DFT results

In4AsN3 (P-43m); PET-MAD-S 1.6 (machine-learned potential); unit cell volume (Z = 1): 146.6 Å³; volume per atom: 18.33 Å³
Co2NiPt3Si6 (Pm); GGA-PBEsol; unit cell volume: 152.9 Å³; number of atoms in the cell: 12
Sr2ZnTeO6 (Fm-3m); MACE-MPA-0 (machine-learned potential); unit cell volume: 526.3 Å³; number of atoms in the cell: 40
antiperovskite Ca3SnO; r2SCAN+rVV10; unit cell volume (Z = 1): 111.5 Å³
ZnSe; LDA; unit cell volume: 171.5 Å³; number of formula units Z: 4; volume per atom: 21.44 Å³
Rb2SbSeCl5 (I4mm); r²SCAN; unit cell volume: 547.1 Å³; number of formula units Z: 2
Hf2Sn4Ta2O13 (C222_1); r²SCAN; unit cell volume (Z = 4): 1219 Å³
calomel (HgCl); rev-vdW-DF2; unit cell volume: 223.2 Å³; number of atoms in the cell: 8; volume per atom: 27.91 Å³